According to r²SCAN+rVV10, boron thiophosphate in I222 has a crystal density of 2.17 g cm⁻³ and a cohesive energy Ec of 4.05 eV per atom. Measurements on it find a density of 1.98 g/cm³ (α, orthorhombic, experimental, not X-ray).
At the r2SCAN level, In1 Pt2 Sr2 in Immm shows a crystal density of 8.96 g cm⁻³, a decomposition energy ΔEd (compound minus competing phases) of 42 meV per atom, a cohesive energy Ec of 4.35 eV per atom and a D(EF) of 0.51 per eV per atom.
At the PBEsol level, NaErMg2 in Fm-3m shows a crystal density of 3.76 g cm⁻³ and a D(EF) of 0.88 per eV per atom.
According to r2SCAN, Ge3 Mo5 in I4/mcm has a crystal density of 9.64 g cm⁻³, a decomposition energy ΔEd (compound minus competing phases) of 47 meV per atom, a cohesive energy Ec of 5.08 eV per atom and a D(EF) of 0.53 per eV per atom.
According to r2SCAN, Cu1 La1 Se2 in P2₁/c has a crystal density of 6.40 g cm⁻³, a decomposition energy ΔEd (compound minus competing phases) of -17 meV per atom and a cohesive energy Ec of 4.76 eV per atom. When Cu1 La1 Se2 (P21/c) is measured, the density is 6.65 g/cm³ (monoclinic, X-ray).
According to r2SCAN, La1 Ni3 Zn2 in P6/mmm has a crystal density of 8.10 g cm⁻³, a decomposition energy ΔEd (compound minus competing phases) of 30 meV per atom, a cohesive energy Ec of 3.81 eV per atom and a D(EF) of 0.47 per eV per atom.
At the rev-vdW-DF2 level, Cl1 S1 Ti1 in Pmmn shows a crystal density of 3.29 g cm⁻³, a decomposition energy ΔEd (compound minus competing phases) of 15 meV per atom and a D(EF) of 0.52 per eV per atom.
At the r2SCAN level, B3 C2 Gd2 in Cmmm shows a crystal density of 7.07 g cm⁻³, a decomposition energy ΔEd (compound minus competing phases) of -1 meV per atom, a cohesive energy Ec of 6.53 eV per atom and a D(EF) of 0.26 per eV per atom.
According to r2SCAN, S4 Si1 Sr2 in P2₁ has a crystal density of 3.09 g cm⁻³, a decomposition energy ΔEd (compound minus competing phases) of 42 meV per atom and a cohesive energy Ec of 4.64 eV per atom. Experimentally, S4 Si1 Sr2 (monoclinic, P21/m) has a density of 3.23 g/cm³ (X-ray density).
At the r2SCAN level, Ni2 Os1 Re1 in Pmmn shows a crystal density of 16.56 g cm⁻³, a decomposition energy ΔEd (compound minus competing phases) of 108 meV per atom, a cohesive energy Ec of 6.19 eV per atom and a D(EF) of 0.69 per eV per atom.
According to PBE, platinum monoboride in I4/mmm has a crystal density of 12.30 g cm⁻³, a decomposition energy ΔEd (compound minus competing phases) of 4 meV per atom, a cohesive energy Ec of 6.08 eV per atom and a D(EF) of 0.09 per eV per atom. In the lab, PtB (hexagonal, P63/mmc) shows a density of 17.25 g/cm³ (theoretical density).
At the r2SCAN level, N6 Ta3 Ti2 in C2/m shows a crystal density of 10.18 g cm⁻³, a cohesive energy Ec of 7.11 eV per atom and a D(EF) of 0.27 per eV per atom.